First-principles data

* BiMo2F11 (Ibam): r2SCAN+U quadrupole coupling size (Mo) 7.01 MHz, highest NQR line (Mo) 1.93 MHz
* CrTi$_3$Se$_8$ (No. 166): r2SCAN+rVV10 quadrupole coupling size (Ti) 14.0 MHz, highest NQR line (Ti) 3.00 MHz
* La$_2$ZnBi$_4$ (No. 115): r2SCAN+rVV10 quadrupole coupling size (Zn) 4.29 MHz, highest NQR line (Zn) 1.29 MHz
* CaNi$_2$RuGa$_4$ (No. 166): r2SCAN meta-GGA quadrupole coupling size (Ni) 0.837 MHz, highest NQR line (Ni) 0.418 MHz, field gradient Vzz (Ru) -1.86 ×10²¹ V/m², field gradient's asymmetry (Ru) 0.00, quadrupole coupling size (Ru) 20.7 MHz, highest NQR line (Ru) 6.20 MHz
* Sr2ScGeSe5 (Cmc21): r2SCAN+rVV10 quadrupole coupling size (Ge) 35.9 MHz, highest NQR line (Ge) 5.61 MHz
* LiMnBO$_3$ (No. 174): r2SCAN+U quadrupole coupling size (Mn) 17.1 MHz, highest NQR line (Mn) 4.78 MHz
* CsNb$_3$SBr$_7$ (No. 14): r2SCAN+rVV10 quadrupole coupling size (S) 6.32 MHz, highest NQR line (S) 3.17 MHz
* RbAlBr$_4$ (No. 62): r2SCAN+rVV10 quadrupole coupling size (Al) 0.937 MHz, highest NQR line (Al) 0.260 MHz
* ScPdAl4 (Cmcm): r2SCAN meta-GGA quadrupole coupling size (Pd) 68.0 MHz, highest NQR line (Pd) 19.9 MHz
* Ca$_2$Y$_3$Mg$_2$ (No. 65): r2SCAN meta-GGA quadrupole coupling size (Mg) 0.969 MHz, highest NQR line (Mg) 0.281 MHz
* SrCaSi$_4$ (No. 164): r2SCAN meta-GGA quadrupole coupling size (Ca) 1.23 MHz, highest NQR line (Ca) 0.263 MHz
* Zr$_2$ZnSb (No. 11): r2SCAN meta-GGA quadrupole coupling size (Sb) 68.4 MHz, highest NQR line (Sb) 19.9 MHz
* BaBi$_2$Sb (No. 12): r2SCAN+rVV10 quadrupole coupling size (Bi) 547 MHz, highest NQR line (Bi) 90.2 MHz, field gradient Vzz (Sb) -46.0 ×10²¹ V/m², field gradient's asymmetry (Sb) 0.17, quadrupole coupling size (Sb) 604 MHz, highest NQR line (Sb) 180 MHz
* tetragonal Cs₂AsBr₅ (I4mm): r2SCAN+rVV10 quadrupole coupling size (As) 42.9 MHz, highest NQR line (As) 21.5 MHz
* Ti2NbZn6 (P6/mmm): r2SCAN meta-GGA quadrupole coupling size (Nb) 146 MHz, highest NQR line (Nb) 24.3 MHz, field gradient Vzz (Zn) 4.47 ×10²¹ V/m², field gradient's asymmetry (Zn) 0.44, quadrupole coupling size (Zn) 13.2 MHz, highest NQR line (Zn) 3.82 MHz
* CuZnGa$_4$ (No. 140): r2SCAN meta-GGA quadrupole coupling size (Zn) 14.0 MHz, highest NQR line (Zn) 4.21 MHz, field gradient Vzz (Ga) 1.53 ×10²¹ V/m², field gradient's asymmetry (Ga) 0.43, quadrupole coupling size (Ga) 6.35 MHz, highest NQR line (Ga) 3.27 MHz
* C$_6$H$_4$Cl$_2$CuN$_2$S (No. 11): r2SCAN+rVV10 quadrupole coupling size (N) 2.15 MHz, highest NQR line (N) 2.12 MHz, field gradient Vzz (S) 20.9 ×10²¹ V/m², field gradient's asymmetry (S) 0.25, quadrupole coupling size (S) 35.0 MHz, highest NQR line (S) 17.7 MHz
* YWO$_4$Br (No. 12): r2SCAN meta-GGA quadrupole coupling size (Br) 69.7 MHz, highest NQR line (Br) 35.6 MHz
* BaCu$_2$Al$_3$ (No. 63): r2SCAN meta-GGA quadrupole coupling size (Cu) 9.36 MHz, highest NQR line (Cu) 4.79 MHz
* La3AsO3 (R-3): r2SCAN meta-GGA quadrupole coupling size (As) 6.34 MHz, highest NQR line (As) 3.17 MHz, field gradient Vzz (O) -1.49 ×10²¹ V/m², field gradient's asymmetry (O) 0.61, quadrupole coupling size (O) 0.923 MHz, highest NQR line (O) 0.260 MHz
* Yb$_2$MgReO$_6$ (No. 14): r2SCAN meta-GGA quadrupole coupling size (Re) 271 MHz, highest NQR line (Re) 79.5 MHz
* SrCa$_2$Pd$_7$B$_2$ (No. 166): r2SCAN meta-GGA quadrupole coupling size (Ca) 0.510 MHz, highest NQR line (Ca) 0.109 MHz, field gradient Vzz (B) -0.50 ×10²¹ V/m², field gradient's asymmetry (B) 0.00, quadrupole coupling size (B) 0.488 MHz, highest NQR line (B) 0.244 MHz
* Hf2Co3Ru (P63/mmc): r2SCAN meta-GGA quadrupole coupling size (Co) 9.11 MHz, highest NQR line (Co) 1.94 MHz, field gradient Vzz (Ru) -4.08 ×10²¹ V/m², field gradient's asymmetry (Ru) 0.00, quadrupole coupling size (Ru) 45.3 MHz, highest NQR line (Ru) 13.6 MHz
* TaNb$_2$Mo (No. 123): r2SCAN meta-GGA quadrupole coupling size (Nb) 4.42 MHz, highest NQR line (Nb) 0.737 MHz, field gradient Vzz (Mo) -1.79 ×10²¹ V/m², field gradient's asymmetry (Mo) 0.00, quadrupole coupling size (Mo) 0.954 MHz, highest NQR line (Mo) 0.286 MHz